Computed values

Compound  Space group  System  Theory  Result
Zr2Ta3Si4  P21/c  -  MACE-MPA-0 (machine-learned potential)  shear modulus (Hill average) 112.6 GPa; Young's modulus (Hill average) 282.7 GPa; highest zone-centre vibration of the computed cell 445.8 cm⁻¹; Poisson's ratio (Hill average) 0.256; longitudinal speed of sound in a polycrystal 6.109 km/s; transverse speed of sound in a polycrystal 3.500 km/s
Al3InAsSb3  Cm  -  MACE-MPA-0 (machine-learned potential)  shear modulus (Hill average) 23.74 GPa; Young's modulus (Hill average) 61.66 GPa; highest zone-centre vibration of the computed cell 306.8 cm⁻¹; energy of mixing from In4AsSb3 and Al4AsSb3 in the I-42m structure 5.340 meV/atom; Poisson's ratio (Hill average) 0.299; Vickers hardness (empirical estimate) 3.585 GPa
AuAgSe4  P2/c  -  PET-OMAD-S (machine-learned potential)  shear modulus (Hill average) 18.46 GPa; Young's modulus (Hill average) 48.38 GPa; Poisson's ratio (Hill average) 0.310; longitudinal speed of sound in a polycrystal 2.939 km/s; transverse speed of sound in a polycrystal 1.541 km/s; elastic Debye temperature 182.9 K
LiC2N3  Cmcm  -  rVV10  shear modulus (Hill average) 17.07 GPa; Young's modulus (Hill average) 44.03 GPa; Poisson's ratio (Hill average) 0.290
NbPdS2  P-6m2  -  PET-OMat-S (machine-learned potential)  shear modulus (Hill average) 34.10 GPa; Young's modulus (Hill average) 91.46 GPa; elastic constant C11 114.9 GPa; elastic constant C12 47.70 GPa; elastic constant C13 75.44 GPa; elastic constant C33 368.6 GPa
Rb2TeCl4I2  I4/m  constrained to the Cs2TeCl4I2 lattice  DFT (PBEsol)  shear modulus (Hill average) 3.24 GPa; Young's modulus (Hill average) 8.53 GPa; elastic constant C11 11.27 GPa; elastic constant C12 4.59 GPa; elastic constant C13 7.01 GPa
K2MgZrS4  P2/m  -  PET-MAD-S 1.6 (machine-learned potential)  shear modulus (Hill average) 31.33 GPa; Young's modulus (Hill average) 77.89 GPa; Poisson's ratio (Hill average) 0.243; longitudinal speed of sound in a polycrystal 5.641 km/s; transverse speed of sound in a polycrystal 3.286 km/s; elastic Debye temperature 381.4 K
Cd5HgSe2Te4  C2  -  DFT (PBEsol)  shear modulus (Hill average) 14.25 GPa; Young's modulus (Hill average) 38.61 GPa; highest zone-centre vibration of the computed cell 171.6 cm⁻¹; energy of mixing from Hg3SeTe2 and Cd3SeTe2 in the I-4m2 structure 5.197 meV/atom; Poisson's ratio (Hill average) 0.355; longitudinal speed of sound in a polycrystal 3.206 km/s